First-principles data

Sr6PtAu5 in Cmmm by DFT (r2SCAN) -> Sr-4d N(E<sub>F</sub>) per eV per Sr atom 0.80, Pt-5d N(E<sub>F</sub>) per eV per Pt atom 0.13, Au-5d N(E<sub>F</sub>) per eV per Au atom 0.044